DFT results

Task: estimate the DFT (r2SCAN) result for a disordered solid solution of Ba₂VAsO₇ (P1̄, no. 2).
Answer: mixing energy -1.1 meV/atom, interaction parameter -0.025 eV per shared site, density 4.68 g/cm³ and volume above Vegard's law 0.1 %

Q: What does r²SCAN+rVV10 give for a disordered solid solution of ZnTe₁₋ₓSeₓ (x = 0.756) (F4̄3m, no. 216)?
A: The mixing energy is 14.5 meV/atom, the interaction parameter is 0.157 eV per shared site, the density is 5.47 g/cm³ and the volume above Vegard's law is -0.1 %.

Q: What does DFT (r2SCAN) give for a random alloy of Zn0.75Mn0.25Se (F-43m)?
A: The mixing energy is 9.6 meV/atom, the interaction parameter is 0.103 eV per shared site and the density is 5.04 g/cm³.

Task: estimate the DFT (r2SCAN) result for a disordered solid solution of InₓY₁₋ₓN (x = 0.75) (P6₃mc, no. 186).
Answer: mixing energy 44.1 meV/atom, interaction parameter 0.470 eV per shared site, density 6.28 g/cm³ and volume above Vegard's law 0.8 %

Task: estimate the r²SCAN+rVV10 result for a disordered solid solution of CdₓZn₁₋ₓSnAs₂ (x = 0.5) (I4̄2d, no. 122).
Answer: mixing energy 5.8 meV/atom, interaction parameter 0.093 eV per shared site, density 5.61 g/cm³ and volume above Vegard's law 0.0 %

Task: estimate the DFT (r2SCAN) result for a disordered solid solution of Co₂Fe₀.₇₅Hf₀.₂₅Al (Fm3̄m, no. 225).
Answer: mixing energy 36.3 meV/atom, interaction parameter 0.775 eV per shared site, net spin moment 1.00 μB/atom, density 8.07 g/cm³ and volume above Vegard's law 0.1 %

Q: What does DFT (r2SCAN) give for a random alloy of Ti0.25Sc0.75Rh3 (Pm-3m)?
A: The mixing energy is 1.9 meV/atom, the interaction parameter is 0.041 eV per shared site, the density is 10.09 g/cm³ and the volume above Vegard's law is 0.0 %.

Task: estimate the r²SCAN+U result for a disordered solid solution of Ta₂V₀.₀₈₃Mg₀.₉₁₇O₆ (P4₂/mnm, no. 136).
Answer: mixing energy 0.1 meV/atom, interaction parameter 0.011 eV per shared site, net spin moment 0.03 μB/atom, density 7.83 g/cm³ and volume above Vegard's law 0.0 %

Task: estimate the r²SCAN+rVV10 result for a random alloy of Y1.5Zr4.5FeSb2 (P-62m) (remark: The cell didn't keep the structure that is given, since the atoms of one kind of site moved 0.14 Å together, so its values are those of a distorted form).
Answer: mixing energy 46.9 meV/atom, interaction parameter 0.375 eV per shared site, density 6.89 g/cm³ and volume above Vegard's law -0.4 %

Q: What does DFT (r2SCAN) give for a random alloy of CuAl0.367Sc0.633O2 (P63/mmc)?
A: The mixing energy is 39.9 meV/atom, the interaction parameter is 0.688 eV per shared site, the density is 4.77 g/cm³ and the volume above Vegard's law is 0.1 %.

Task: estimate the DFT (r2SCAN) result for a disordered solid solution of CrₓNi₁₋ₓB (x = 0.75) (Cmcm, no. 63).
Answer: mixing energy 44.6 meV/atom, interaction parameter 0.476 eV per shared site, density 6.48 g/cm³ and volume above Vegard's law 1.0 %